Calculated properties

orthorhombic BeHg₃Te₂S₂ (Amm2) | r²SCAN | unit-cell volume (Z = 2) 435.7 Å³
cubic TbNi₄In (F-43m) | r²SCAN | unit-cell volume (Z = 4) 340.8 Å³